Computed values

According to r2SCAN meta-GGA, magnesium scandium sulfide (MgScS<sub>2</sub>) (R-3m) has a unit-cell volume (hexagonal axes) of 212.2 Å³ and a number of formula units Z of 3. At the DFT (PBEsol) level, rock salt ZrN shows a volume of the conventional unit cell (Z = 4) of 94.47 Å³. According to r2SCAN+U, Zn<sub>3</sub>Co<sub>3</sub>(AsO<sub>4</sub>)<sub>4</sub> (P2<sub>1</sub>/c) has a unit cell volume of 640.6 Å³, a number of formula units Z of 2 and a volume per atom of 12.32 Å³. At the r2SCAN meta-GGA level, SbF<sub>3</sub> (P2<sub>1</sub>2<sub>1</sub>2<sub>1</sub>) shows a unit cell volume of 259.7 Å³ and a number of atoms in the cell of 16. According to HSEsol, In<sub>32</sub>TeSe<sub>32</sub>S<sub>15</sub> (Imm2) has a volume of the unit cell of 5291 Å³, a number of formula units Z of 2 and a volume per atom of 33.07 Å³. According to DFT (PBEsol), La<sub>2</sub>MgScNi<sub>4</sub>Ga<sub>4</sub> (C2/m) has a conventional cell volume (24 atoms) of 425.1 Å³. At the r2SCAN meta-GGA level, SrPtF5 (C2/c) shows a unit-cell volume (Z = 4) of 485.8 Å³ and a volume per atom of 17.35 Å³. According to r2SCAN+rVV10, BAs (P63/mmc) has a conventional cell volume (4 atoms) of 73.50 Å³. According to revPBE, intermetallic WNi (Pm-3m) has a volume of the conventional unit cell (2 atoms) of 27.41 Å³. At the r2SCAN meta-GGA level, tungsten molybdenum nitride (W<sub>3</sub>Mo<sub>5</sub>N<sub>8</sub>) (P-3m1) shows a volume of the unit cell of 161.5 Å³, a number of formula units Z of 1 and a volume per atom of 10.09 Å³. According to r2SCAN meta-GGA, Pt3Cu2ZnH2 (P-3m1) has a unit cell volume of 89.60 Å³ and a number of formula units Z of 1. According to r2SCAN meta-GGA, barium gold selenide (BaAu<sub>2</sub>Se<sub>2</sub>) (I4<sub>1</sub>/amd) has a volume of the unit cell (Z = 4) of 597.6 Å³.